First-principles data

Within PBEsol+D3(BJ)+U, chalcopyrite ZnSnAs2 (I-42d) is found to have a cell volume V of 383.9 Å³ and a number of formula units Z of 4. Li3CuZn5 (P-3m1) was studied in r2SCAN, where its conventional cell volume equals 268.9 Å³, its number of formula units Z equals 2 and its volume per atom equals 14.94 Å³. Within r²SCAN+rVV10, zincblende GeSi (F-43m) is found to have a cell volume of 169.3 Å³, a number of formula units Z of 4 and a volume per atom of 21.16 Å³. Within r2SCAN, ScPt2Si (Cmcm) is found to have a volume of the conventional unit cell (16 atoms) of 253.9 Å³. Within PBEsol+U+D3(BJ), Cs2Li4UO6 (P-3m1) is found to have a volume of the conventional unit cell (13 atoms) of 180.4 Å³ and a volume per atom of 13.88 Å³. Fe2RuB3 (R32) was studied in HISS, where its volume of the conventional unit cell (hexagonal axes, Z = 3) equals 151.9 Å³. CaMnSb2 (P4/nmm) was studied in r2SCAN, where its conventional cell volume equals 209.0 Å³ and its number of formula units Z equals 2. Within PBEsol, In5GaAs2Sb4 (Cm) is found to have a volume of the conventional unit cell of 752.3 Å³ and a number of formula units Z of 2. Within SevenNet-l3i5 (machine-learned potential), rocksalt HfC is found to have a unit cell volume of 100.6 Å³ and a number of formula units Z of 4. Within r²SCAN+rVV10, YNBr (C2/m) is found to have a unit cell volume of 246.8 Å³ and a number of atoms in the cell of 12. Within PBE+U, CoV2P2O10 (P2_1/c) is found to have a cell volume of 353.7 Å³, a number of atoms in the cell of 30 and a volume per atom of 11.79 Å³. Ca3Ni2O6 (R-3c) was studied in PBEsol, where its unit cell volume (hexagonal axes) equals 727.6 Å³, its number of atoms in the cell equals 66 and its volume per atom equals 11.02 Å³.